Q: What does PET-OMat-S (machine-learned potential) give for beta-Sn?
A: The unit cell volume is 113.9 Å³, the number of atoms in the cell is 4 and the volume per atom is 28.48 Å³.

Task: estimate the r2SCAN+rVV10 result for SrBiO2Cl (Cmmm).
Answer: unit-cell volume (Z = 4) 399.6 Å³ and volume per atom 19.98 Å³